Calculated properties

TlScGeSe3 (No. 11) by r²SCAN+rVV10 → Ge 4p orbital occupancy per atom 2.2, Se 4p orbital occupancy per atom 4.6, selenium 4p band centre (filled states only, valence band top at zero) -2.86 eV
Na5NpO6 (No. 12), CB electrons by r²SCAN+SOC (remark: The undoped crystal's own electrons and holes change the coefficient by 10 μV/K or more up to 10¹⁹ per cm³ at 600 K and up to 10²⁰ at 900 K, and the second set's often at heavier doping and lower temperature too. Those values, of which some even have their sign reversed, hang on the gap, and on giving electrons and holes the same relaxation time. r2SCAN usually makes a gap too narrow. HSE06 gives these bands a gap of 2.94 eV; The electrons are so heavy that they may hop rather than move in bands, which the calculation assumes) → maximum PF/τ at 300 K 0.053 ×10¹⁰ W/(m K² s), maximum PF/τ at 600 K 0.027 ×10¹⁰ W/(m K² s), maximum PF/τ at 900 K 0.017 ×10¹⁰ W/(m K² s)
Ga2GeSe (No. 122) by DFT-HSE06 → HSE06 conduction-band complexity factor 0.9, minimum eigenvalue of the electron effective mass tensor at the HSE06 level 0.07 m₀, HSE06 conduction-band effective mass in the heavy-mass direction 0.07 m₀, HSE06 minimum direct CB1–CB2 splitting near the CBM 0.83 eV, assured HSE06 conduction-band complexity factor 0.9, assured conduction-band density of states effective mass at the HSE06 level 0.07 m₀
Hf2Ir5GaB2 (No. 127) by DFT-r2SCAN → free-carrier plasma frequency 4.42 eV, r.m.s. Fermi speed 5.83 ×10⁵ m/s, product of resistivity and mean free path 16.0 ×10⁻¹⁶ Ω m², lowest free-carrier plasma energy 1.98 eV, Drude plasma energy (maximum over directions) 7.12 eV, electrical resistivity times electron mean free path (ρ·λ) for transport along the best axis 6.42 ×10⁻¹⁶ Ω m²
(010) ordered InSe0.75S0.25 surface (No. 31), top layer 2 In, then 2 Se, from the bulk band edges by DFT-HSE06 → CBM depth below vacuum 3.9 eV
PtAlSn (No. 216) by DFT-r2SCAN → density 9.650 g/cm³, mean nearest-neighbor separation 2.670 Å, mean separation ⟨d⟩ between tin and its 4 closest neighbors 2.670 Å, mean separation ⟨d⟩ between aluminum and its 4 closest neighbors 2.670 Å
MgGaAlTe2Se2 (No. 1), CB electrons by r²SCAN+SOC → thermopower at 600 K for a doping level of 1e+18 cm⁻³ -518 μV K⁻¹, thermopower at 600 K for a doping level of 1e+19 cm⁻³ -325 μV K⁻¹, thermopower at 600 K for a doping level of 1e+20 cm⁻³ -171 μV K⁻¹, thermopower at 600 K for a doping level of 1e+21 cm⁻³ -72 μV K⁻¹
Mg2Ag4In (No. 1) by DFT-r2SCAN → Ag 4d partial density of states at the Fermi level per eV per Ag atom 0.037, In 5s partial density of states at the Fermi level per eV per In atom 0.067, In 5p partial density of states at the Fermi level per eV per In atom 0.63